| crystal | theory | remark | result |
|---|---|---|---|
| amorphous Ti0.6Ga0.4O1.8 on GaN | r²SCAN with hybrid band edges | a learned potential made the glass | hole barrier 0.965 eV |
| monolayer BiOBr on TiN(100) | r²SCAN+rVV10 with HSE06 band edges | this method failed a lab check: a barrier's change between two contacts, against spectra | hole barrier 3.84 eV |
| Si$_{0.6}$Al$_{0.4}$O$_{0.72}$N$_{0.72}$/GaN | r²SCAN with hybrid band edges | a learned potential made the glass | hole barrier -0.159 eV |
| Be$_2$Ta$_2$O$_7$/GaN | r²SCAN with hybrid band edges | a learned potential made the glass | hole barrier 1.481 eV |
| Sb$_3$Ru/HfO$_2$ interface | r²SCAN with HSE06 band edges | a learned potential made the glass; doubtful | hole barrier 3.029 eV |
| crystalline Zr$_3$TaC$_4$/HfO$_2$ interface | r²SCAN with HSE06 band edges | a learned potential made the glass; doubtful | hole barrier 3.917 eV |
| Ho(0001) (P6$_3$/mmc)/V$_2$MoO$_8$(010) (Cmm2) Schottky contact | r²SCAN+rVV10 with HSE06 band edges | this method failed a lab check: a barrier's change between two metals on one substrate; 4f levels left out | hole barrier 2.38 eV |
| NbGa$_3$(101) (I4/mmm)/Bi$_2$Se$_3$(0001) (R$\bar{3}$m) Schottky contact | r²SCAN+rVV10 with HSE06 band edges | this method failed a lab check: a barrier's change between two metals on one substrate | hole barrier 0.71 eV |
| IrZn on amorphous HfSiO4 | r²SCAN with HSE06 band edges | a learned potential made the glass; doubtful | hole barrier 4.525 eV |
| IrMo/HfO$_2$ interface | r²SCAN with HSE06 band edges | a learned potential made the glass; doubtful | hole barrier 3.637 eV |
| crystalline NbAlN$_2$/ZrO$_2$ interface, interfacial oxygen 2 nm⁻² | r²SCAN with HSE06 band edges | a learned potential made the glass; doubtful | hole barrier 4.213 eV |
| PbI$_2$ monolayer supported on 1T-TaS$_2$ | r²SCAN+rVV10 with HSE06 band edges | this method failed a lab check: a barrier's change between two contacts, against spectra | hole barrier 1.544 eV |
| amorphous SiO2 on AlN(0001) | r²SCAN with HSE06 band edges | a learned potential made the glass; this method missed its lab check | hole barrier 0.41 eV; photoemission threshold 6.15 eV |
| crystalline WAlN$_2$/HfSiO$_4$ interface, interfacial oxygen 4.5 nm⁻² | r²SCAN with HSE06 band edges | a learned potential made the glass; doubtful | hole barrier 4.044 eV |
| crystalline W$_3$TaN$_4$/HfO$_2$ interface, interfacial oxygen 2 nm⁻² | r²SCAN with HSE06 band edges | a learned potential made the glass; doubtful | hole barrier 3.019 eV |
| largely disordered HfNi/ZrO$_2$ interface, interfacial oxygen 2 nm⁻² | r²SCAN with HSE06 band edges | a learned potential made the glass; doubtful | hole barrier 4.351 eV |
| Ir on amorphous Al2O3 | r²SCAN with HSE06 band edges | a learned potential made the glass; doubtful | hole barrier 3.51 eV |
| crystalline AuMo/HfO$_2$ interface, interfacial oxygen 4.5 nm⁻² | r²SCAN with HSE06 band edges | a learned potential made the glass; doubtful | hole barrier 3.119 eV |
| Pt$_3$Ni/Al$_2$O$_3$ interface | r²SCAN with HSE06 band edges | a learned potential made the glass; doubtful | hole barrier 3.26 eV |
| Er2Pt on SiGe(001) | r²SCAN with HSE06 band edges | this method failed its lab check; 4f levels left out | hole barrier 0.77 eV |
| largely disordered Pb$_3$Ru/HfSiO$_4$ interface, interfacial oxygen 2 nm⁻² | r²SCAN with HSE06 band edges | a learned potential made the glass; doubtful | hole barrier 4.12 eV |
| W3Zr on amorphous HfO2 | r²SCAN with HSE06 band edges | a learned potential made the glass; doubtful | hole barrier 4.17 eV |
| crystalline NbYN$_2$/Al$_2$O$_3$ interface, interfacial oxygen 7 nm⁻² | r²SCAN with HSE06 band edges | a learned potential made the glass; doubtful | hole barrier 3.197 eV |
| largely disordered CrZr/Al$_2$O$_3$ interface, interfacial oxygen 7 nm⁻² | r²SCAN with HSE06 band edges | a learned potential made the glass; doubtful | hole barrier 4.814 eV |
| PbI$_2$ monolayer supported on Nb(110) | r²SCAN+rVV10 with HSE06 band edges | the sheet didn't stay whole; this method failed a lab check: a barrier's change between two contacts, against spectra | hole barrier 1.519 eV |
| crystalline NbN on amorphous HfSiO4 with 2 O/nm² between them | r²SCAN with HSE06 band edges | a learned potential made the glass; doubtful | hole barrier 3.824 eV |
| amorphous Y0.6Ho0.4O1.5 on 4H-SiC | r²SCAN with hybrid band edges | a learned potential made the glass; 4f levels left out | hole barrier 2.589 eV |
| Bi$_2$Se$_3$ monolayer supported on Os(0001) | r²SCAN+rVV10 with HSE06 band edges | the sheet didn't stay whole; this method failed a lab check: a barrier's change between two contacts, against spectra | hole barrier 1.237 eV |
| IrNi on amorphous HfSiO4 | r²SCAN with HSE06 band edges | a learned potential made the glass; doubtful | hole barrier 3.867 eV |
| largely disordered LaY/ZrO$_2$ interface, interfacial oxygen 7 nm⁻² | r²SCAN with HSE06 band edges | a learned potential made the glass; doubtful | hole barrier 4.436 eV |
| BiOBr monolayer supported on Al(100) | r²SCAN+rVV10 with HSE06 band edges | this method failed a lab check: a barrier's change between two contacts, against spectra | hole barrier 3.42 eV |
| La$_{0.7}$B$_{0.3}$O$_{1.5}$/GaN | r²SCAN with hybrid band edges | a learned potential made the glass | hole barrier 0.795 eV |